With r²SCAN+U shifted to the HSE06 gap, we obtain for NaFe(SO4)F·2H2O (space group P21/m) a static refractive index n(0) of 1.56, a high-frequency dielectric constant of 2.42, a n(589 nm) of 1.57, an optical anisotropy Δn in the long-wavelength limit of 0.015, a birefringence Δn at 589 nm of 0.016 and a reciprocal dispersive power of 70.

With r²SCAN shifted to the HSE06 gap, we obtain for Ca2BiO4 (space group Fd-3m) a static refractive index n(0) of 2.29, a high-frequency dielectric constant of 5.23, a n(589 nm) of 1.79, a direct-transition absorption onset at α = 1 × 10⁴ cm⁻¹ of 1.32 eV, a computed absorption onset energy minus bandgap of 0.29 eV and a direct-transition absorption onset at α = 10 × 10⁴ cm⁻¹ of 1.55 eV.

Calculations on KCsAs2P (space group Fmmm) with r²SCAN+rVV10 shifted to the HSE06 gap yield a static refractive index n(0) of 2.72, a high-frequency dielectric constant of 7.40, an optical anisotropy Δn in the long-wavelength limit of 0.894, a birefringence Δn at 589 nm of 1.444 and a direct-transition absorption onset at α = 1 × 10⁴ cm⁻¹ of 1.11 eV.

Calculations on RbTl(SO4)2 (space group R32) with r²SCAN shifted to the HSE06 gap yield a static refractive index n(0) of 1.70, a high-frequency dielectric constant of 2.89, a n(589 nm) of 1.73, an optical anisotropy Δn in the long-wavelength limit of 0.054, a birefringence Δn at 589 nm of 0.066 and a reciprocal dispersive power of 27.

Calculations on CdSrLi2Cl6 (space group C2/c) with r²SCAN+rVV10 shifted to the HSE06 gap yield a static refractive index n(0) of 1.69, a high-frequency dielectric constant of 2.84, a n(589 nm) of 1.71, an optical anisotropy Δn in the long-wavelength limit of 0.018, a birefringence Δn at 589 nm of 0.018 and a reciprocal dispersive power of 43.

With r²SCAN+rVV10 shifted to the HSE06 gap, we obtain for CsICl2 (space group R-3m) a static refractive index n(0) of 1.93, a high-frequency dielectric constant of 3.74, a n(589 nm) of 2.00, an optical anisotropy Δn in the long-wavelength limit of 0.634, a birefringence Δn at 589 nm of 0.741 and a direct-transition absorption onset at α = 1 × 10⁴ cm⁻¹ of 3.60 eV. Measurements on it find a refractive index of 1.611 (at 589 nm, in the basal plane).

With r²SCAN+U shifted to the HSE06 gap, we obtain for BiCrP2O8 (space group P-3m1) a static refractive index n(0) of 1.89, a high-frequency dielectric constant of 3.58, a n(589 nm) of 1.93, an optical anisotropy Δn in the long-wavelength limit of 0.047, a birefringence Δn at 589 nm of 0.047 and a reciprocal dispersive power of 36.

With r²SCAN shifted to the HSE06 gap, we obtain for ReGd3O7 (space group Cmcm) a static refractive index n(0) of 2.26, a high-frequency dielectric constant of 5.13, a n(589 nm) of 2.15, an optical anisotropy Δn in the long-wavelength limit of 0.083, a birefringence Δn at 589 nm of 0.691 and a direct-transition absorption onset at α = 1 × 10⁴ cm⁻¹ of 1.74 eV.